Calculations on cubic TaGe₃₂Si₃₁ (space group P4̄3m) with r2SCAN meta-GGA yield a volume of the unit cell (Z = 1) of 1375 Å³.
Calculations on orthorhombic YScInN₃ (space group Imm2) with DFT (PBE) yield a unit cell volume (Z = 2) of 158.9 Å³.
With DFT (PBEsol), we obtain for cubic Ba₂ZrTiO₆ (space group Fm3̄m) a unit cell volume of 539.8 Å³ and a number of formula units Z of 4.
Calculations on orthorhombic K₄NaLi₃S₂Se₂ (space group Fmm2) with PET-OMAD-S (machine-learned potential) yield a unit cell volume (48 atoms) of 1131 Å³.
With HSE06+D3, we obtain for tetragonal BaCdPF (space group P4/nmm) a unit cell volume of 171.0 Å³ and a number of atoms in the cell of 8.
Calculations on triclinic Y₂Cr₃O₁₂ (space group P1) with r2SCAN+U yield a unit-cell volume of 309.6 Å³ and a number of atoms in the cell of 17.
Calculations on hexagonal Cd₄ZnGaN₂ (space group P6̄m2) with HSE06 hybrid DFT yield a unit cell volume of 139.9 Å³ and a number of formula units Z of 1.
Calculations on rhombohedral GeSi₇ (space group R3) with PET-MAD-S 1.6 (machine-learned potential) yield a unit-cell volume (hexagonal axes) of 447.5 Å³ and a number of formula units Z of 3.
With r2SCAN meta-GGA, we obtain for triclinic Mg₅CdS₂Se₄ (space group P1) a cell volume V (12 atoms) of 305.3 Å³.
Calculations on cubic Pb₂AlTaO₆ (space group Fm3̄m) with r2SCAN meta-GGA yield a unit-cell volume of 483.7 Å³ and a number of formula units Z of 4.
Calculations on NaCl-type SrSe with DFT (PBE) yield a conventional cell volume (8 atoms) of 251.6 Å³.
With r2SCAN+rVV10, we obtain for LiAl7As6S2 (space group Pmc21) a unit cell volume of 705.0 Å³ and a number of atoms in the cell of 32.
Calculations on triclinic IrVSb₄C₆O₆F₂₆ (space group P1) with r2SCAN+rVV10 yield a cell volume (Z = 1) of 663.1 Å³.
With rMS-RPBEl, we obtain for ZnTe a unit cell volume of 233.3 Å³, a number of atoms in the cell of 8 and a volume per atom of 29.16 Å³.
With DFT (PBE), we obtain for monoclinic Si₂SnGe (space group Pm) a unit cell volume of 198.1 Å³ and a number of formula units Z of 2.
Calculations on orthorhombic Co₅Al₃Ga₃ (space group Imm2) with MACE-MPA-0 (machine-learned potential) yield a unit cell volume (22 atoms) of 275.8 Å³ and a volume per atom of 12.54 Å³.